| Formula | Symmetry | Theory | Result |
|---|---|---|---|
| InHg7 | Fm-3m, no. 225 | DFT-r2SCAN | conventional cell volume (Z = 4) 855.4 Å³ |
| ZnRuHf2 | P4/mmm, no. 123 | PET-MAD-S 1.6 (machine-learned potential) | cell volume (Z = 1) 69.47 Å³ |
| MoW3Te2Se6 | P-6m2, no. 187 | r2SCAN+rVV10 | volume of the unit cell (12 atoms) 261.8 Å³ |
| calcium nitride fluoride | Fd-3m, no. 227 | DFT-PBEsol | unit cell volume 962.7 Å³; number of formula units Z 16; volume per atom 15.04 Å³ |
| AlMg2O4 | I4/mmm, no. 139 | optPBE-vdW | unit cell volume (Z = 2) 142.2 Å³; volume per atom 10.16 Å³ |
| BaSrCa2Si2 | Pmn21 | SCAN | unit cell volume 376.1 Å³; number of atoms in the cell 12 |
| In2Ga2P3Sb | Cm | DFT-PBEsol | conventional cell volume 397.2 Å³; number of formula units Z 2 |
| SnAl2Ag9 | P4/mmm, no. 123 | DFT-r2SCAN | volume of the unit cell 208.7 Å³; number of formula units Z 1 |
| Y4GeBiSe2 | Imma, no. 74 | DFT-PBEsol | cell volume V 812.6 Å³; number of atoms in the cell 32; volume per atom 25.39 Å³ |
| InAgZr2 | Cmmm, no. 65 | PET-OMAD-S (machine-learned potential) | volume of the unit cell (8 atoms) 161.2 Å³ |
| Ga7PAs4Sb2 | R3m, no. 160 | DFT-HSE06 | unit-cell volume (hexagonal axes, Z = 3) 1016 Å³ |
| LiSi2P3 | Imm2 | DFT-PBEsol | volume of the unit cell 225.4 Å³; number of formula units Z 2 |